First-principles data

HSE06 predicts that Ge<sub>Al</sub> (next to 12 Al) in Al<sub>7</sub>Au (space group No. 225) (1 in every 56 substituted) has an energy of substitution of 0.47 eV. r2SCAN gives P<sub>N</sub> (site 4 of 6) in Al<sub>3</sub>Ga<sub>2</sub>ScN<sub>6</sub> (space group No. 156) (1 in every 18 substituted) an energy of substitution of 2.91 eV. HSE06 predicts that Ge<sub>P</sub> in Sn<sub>2</sub>HgMgP<sub>4</sub> (space group No. 82) (1 in every 16 substituted) has an energy of substitution of 1.54 eV. PBEsol gives Ga<sub>Ge</sub> in AgMg<sub>2</sub>GeTe<sub>4</sub> (space group No. 121) (1 in every 5 substituted) an energy of substitution of -1.18 eV. r2SCAN gives Nb<sub>Cr</sub> in CrO<sub>2</sub>F<sub>2</sub> (space group No. 14) (1 in every 8 substituted) (remark: doubtful: it includes the strain energy of another functional's geometry) an energy of substitution of -1.49 eV. r2SCAN gives Nb<sub>Zr</sub> in Zr<sub>6</sub>C<sub>2</sub>N (space group No. 162) (1 in every 18 substituted) (remark: doubtful: the cells may differ in a second way, such as a distortion that only some of them made, so their differences needn't come from the stated change) an energy of substitution of 0.47 eV. AM05 gives Li<sub>Zn</sub> in GaZn<sub>2</sub>La<sub>3</sub> (space group No. 123) (1 in every 8 substituted) (remark: doubtful: it includes the strain energy of another functional's geometry) an energy of substitution of 0.62 eV. WC predicts that Ru substituting for Ti in TiS2 (space group I41/amd) (1 in 8) (remark: doubtful: it includes the strain energy of another functional's geometry) has an energy of substitution of 3.38 eV. r2SCAN-L predicts that Si<sub>Sb</sub> in A15 V<sub>3</sub>Sb (space group No. 223) (1 in every 8 substituted) has an energy of substitution of -0.83 eV. r2SCAN gives S<sub>O</sub> (site 7 of 8) in TiHfGe<sub>2</sub>O<sub>8</sub> (space group No. 6) (1 in every 32 substituted) (remark: doubtful: the cells may differ in a second way, such as a distortion that only some of them made, so their differences needn't come from the stated change) an energy of substitution of 3.04 eV. vdW-DF2 predicts that Fe<sub>Ru</sub> in RuLaSbO<sub>6</sub> (space group No. 149) (1 in every 6 substituted) (remark: doubtful: it includes the strain energy of another functional's geometry) has an energy of substitution of -0.67 eV. SevenNet-0 (machine-learned potential) predicts that Si<sub>Bi</sub> in BiNa<sub>3</sub> (space group No. 165) (1 in every 6 substituted) has an energy of substitution of 2.00 eV. r2SCAN gives P<sub>O</sub> in La<sub>2</sub>OS<sub>2</sub> (space group No. 72) (1 in every 6 substituted) an energy of substitution of 7.16 eV. HSE06 predicts that Nb<sub>Zr</sub> in In<sub>9</sub>Zr<sub>2</sub> (space group No. 164) (1 in every 6 substituted) has an energy of substitution of 1.40 eV. PBEsol gives S substituting for N (next to 4 Hf, 1 Mo and 1 Ti) in Hf2TiMoN2 (space group Amm2) (1 in 8) an energy of substitution of 2.39 eV. PBEsol+D3(BJ) gives Bi substituting for Sb (7-fold site) in Ba5Sb4 (space group P21/c) (1 in 16) (remark: doubtful: it includes the strain energy of another functional's geometry) an energy of substitution of 0.27 eV.